Q: What does r²SCAN+rVV10 give for C12H11BrN2O2S in P-1, #2?
A: The hole eff. mass (14° from [011]) is 1.6 m0, the hole eff. mass (8° from [01−1]) is 6.3 m0 and the effective mass of holes at 2° to the bc-plane normal is 26 m0.

Q: What does r²SCAN+rVV10 give for AgCaTeBr in R-3m, #166?
A: The ab-plane hole mass is 0.85 m0.

Q: What does r²SCAN give for CsZr2(AsO4)3 in R-3c?
A: The ab-plane hole mass is 12 m0 and the effective hole mass along the crystallographic c axis is 9.5 m0.

Q: What does r²SCAN+U give for FeLi4SbO6 in C2, #5?
A: The hole effective mass at 10° from the normal to the ab plane is 4.6 m0, the b-axis hole effective mass is 4.8 m0 and the mh at 10° to [100] is 9.0 m0.